DFT-r2SCAN run on BaCrF5 (P212121) finished: largest d33 over all crystal orientations = 1.2 pC/N, largest e33 over all crystal orientations = 0.08 C m⁻², maximum e31,f = 0.10 C m⁻², hydrostatic piezoelectric strain constant = 0.0 pC/N, maximum shear piezoelectric coefficient = 3.9 pC/N